At the r2SCAN+rVV10 level, KBF4 in P-3m1 shows a magnetic moment of 0.00 μB per formula unit.
According to r2SCAN meta-GGA, WPt12Sn3 in P4/mmm has a magnetic moment of 0.99 μB per formula unit.
According to r2SCAN meta-GGA, orthorhombic LiEuO2 in Pnma, orthorhombic has a magnetic moment of 6.0 μB per formula unit.
According to r2SCAN+rVV10, PbSnF8 in Pmma has a magnetic moment of 0.00 μB per formula unit.
According to r2SCAN meta-GGA, hexagonal Sc2Mn2N3Cl3 in P-6m2, hexagonal (remark: another spin order may be lower) has a magnetic moment of 7.03 μB per formula unit.
At the r2SCAN+rVV10 level, orthorhombic RbOH in Cmc2_1, orthorhombic shows a magnetic moment of 0.00 μB per formula unit.
According to HSEsol, ilmenite-type LiNbO3 in R-3, rhombohedral has a magnetic moment of 0.00 μB per formula unit.
According to HSE06 hybrid DFT, KNi2F6 in I-4m2 has a magnetic moment of 0.00 μB per formula unit.
At the DFT (PBEsol) level, tetragonal BaNb2O5 in I4_1/amd, tetragonal shows a magnetic moment of 0.00 μB per formula unit.
According to r2SCAN+rVV10, orthorhombic Ta7Mo in Cmmm, orthorhombic has a magnetic moment of 0.00 μB per formula unit.
According to r2SCAN+U, tetragonal MnF4 in I4_1md, tetragonal has a magnetic moment of 3.0 μB per formula unit.
According to TM, CoSiPt4 in Cmmm (remark: another spin order may be lower) has a magnetic moment of 2.17 μB per formula unit.